We ran DFT-r2SCAN on Pb2O(SeO4) (C2/m) and found that its calculated smallest direct gap is 3.21 eV and its calculated band gap including spin-orbit coupling is 2.89 eV.

We ran DFT-HSE06 on N at the S position in BaPd₂S₄ (P2₁/m) (site 2e at 0.03 0.25 0.79) and found that its donor level (1+/0) above Ev is 0.34 eV, its donor level (1+/0) below Ec is 1.44 eV, its acceptor level (0/1-) above Ev is 1.70 eV and its acceptor level (0/1-) below Ec is 0.08 eV.

When holes in Ag2GeF6 (P21/c) is calculated with HSE06 + spin-orbit coupling (remark: The holes are so heavy that they may hop rather than move in bands, which the calculation assumes), the Seebeck coefficient at 300 K and a carrier concentration of 1e+18 cm⁻³ is 811 μV/K, the Seebeck coefficient at 300 K and a carrier concentration of 1e+19 cm⁻³ is 613 μV/K, the Seebeck coefficient at 300 K and a carrier concentration of 1e+20 cm⁻³ is 415 μV/K and the Seebeck coefficient at 300 K and a carrier concentration of 1e+21 cm⁻³ is 219 μV/K.

We ran r2SCAN+rVV10 with HSE06 band edges on Gd₃NbO₇(010)/Gd₂Ti₂O₇(100) (remark: 4f levels left out) and found that its valence band lineup (Gd₃NbO₇ measured from Gd₂Ti₂O₇) is 0.68 eV and its conduction band lineup (Gd₃NbO₇ measured from Gd₂Ti₂O₇) is 0.45 eV.

We ran r2SCAN+U on the (131) surface of LiLa4NiO8 (Cmmm) (ending in half a plane of O over 2 La, from the bulk band edges) and found that its surface electron affinity is 3.57 eV.

When a complex of N at the P position and Si at the In position in InP is calculated with DFT-r2SCAN (remark: at or just beyond a band edge in HSE06), the donor level (1+/0) above Ev is 1.10 eV.

We ran MACE-MPA-0 (machine-learned potential) on Ir2Ni4Ga2C (P4/mmm) and found that its Voigt–Reuss–Hill shear modulus is 64.73 GPa, its VRH-averaged elastic modulus E is 174.5 GPa, its elastic constant C11 is 298.6 GPa, its elastic constant C12 is 122.9 GPa, its elastic constant C13 is 159.2 GPa and its elastic constant C33 is 241.6 GPa.

When PbBiO₂(NO₃) (Cm) is calculated with r2SCAN+rVV10, the b-axis hole effective mass is 0.85 m₀, the a-axis hole effective mass is 4.1 m₀ and the effective hole mass along the crystallographic c axis is 4.5 m₀.

When Cs₂CaHg₂Se₄ (C2/m) is calculated with r2SCAN+rVV10, the effective mass of electrons is 0.27 m₀.

We ran DFT-r2SCAN on the (1 0 0) surface of SrSiS₃ (C2/m) (Sr termination above 2 S) and found that its occupied surface-state energy relative to the VBM is 0.49 eV and its mean of the two principal surface stresses (tension positive) is -0.5 N/m.

When Ge₄Si₇C (P3m1) (+1.5% biaxial strain in the (0001) plane, other dimensions held) is calculated with PET-MAD-S 1.6 (machine-learned potential), the strain energy per atom is 5.593 meV per atom and the average in-plane stress (tensile positive) is 2.994 GPa.

When the La₀.₅Y₀.₅Al₀.₇₅In₀.₂₅O₃–LaGa₀.₅Sc₀.₅O₃ heterointerface on NaNbO₃(001) is calculated with a dielectric-dependent hybrid + spin-orbit coupling, the valence band lineup (La₀.₅Y₀.₅Al₀.₇₅In₀.₂₅O₃ measured from LaGa₀.₅Sc₀.₅O₃) is -0.198 eV, the calculated band gap of La₀.₅Y₀.₅Al₀.₇₅In₀.₂₅O₃ is 6.973 eV and the calculated band gap of LaGa₀.₅Sc₀.₅O₃ is 6.750 eV.

We ran DFT-r2SCAN on PdPt₂Zn₃ (P4/mmm) and found that its phonon energy at which the cumulative resistivity at 77 K reaches 50% of its total is 11 meV.

When SrCeO₂I (Cmcm) is calculated with r2SCAN+U, the average Bader volume per Sr atom is 18.9 Å³, the average Bader volume per Ce atom is 21.2 Å³, the average Bader volume per O atom is 15.8 Å³ and the average Bader volume per I atom is 50.0 Å³.

We ran r2SCAN+rVV10 on SiTe (Cmc2₁) (at 600 K) and found that its median heat-carrier speed in the most thermally conductive direction is 1.9 km s⁻¹ and its median lifetime of heat-carrying phonons along the direction of highest thermal conductivity is 4.9 ps.

When CuPaBO₅ (C2/c) is calculated with r2SCAN shifted to the HSE06 gap, the principal refractive index at 589 nm (8° from a) is 2.02, the refractive index (589 nm, nearly ⊥ ab plane) is 2.13 and the nb(589 nm) is 2.16.